Simulation summary

formula, symmetry, theory, effective mass of the large hole polaron [m_e]
HfLi2N2, P-3m1, "r²SCAN, with polar phonons by Feynman's polaron", 0.796